## Zr₆GeSb₂ (P6̄2m), ordered P6̄2m structure with 42% unlike-atom pairs
LDA results
remark: doubtful: it includes the strain energy of another functional's geometry
configurational energy relative to the ordered P6̄2m structure containing 50% unlike pairs: 79.79 meV atom⁻¹